## TaNb5As2P4 (Imm2), -2% biaxial strain in the (001) plane
r²SCAN results
distance from niobium to the furthest atom in its first coordination sphere: 2.610 Å
perpendicular strain ε_⊥ along the (001) normal: 1.964 %